## ScVOs2 in No. 225, (311) slab
DFT (r2SCAN) results
vacuum work function: 3.40 eV

## VB2 on top of GaN (0001)
DFT (r2SCAN) results
interface energy: 2.26 J/m2